First-principles data

PBEsol predicts that Al2 C3 Zr5 (R-3m) has a cell volume (hexagonal axes, 30 atoms) of 486.1 Å³.
SOGGA11 predicts that C2 N1 Ti2 V1 (C2/m) has a cell volume (12 atoms) of 117.0 Å³ and a volume per atom of 9.747 Å³.
MACE-MPA-0 (machine-learned potential) predicts that Hf1 Y4 Zn6 Zr1 (C2/m) has a cell volume of 505.5 Å³ and a number of formula units Z of 2.
vdW-DF3-opt1 gives Ag1 Au1 Ba1 F6 (C2) a cell volume of 302.5 Å³, a number of formula units Z of 2 and a volume per atom of 16.81 Å³.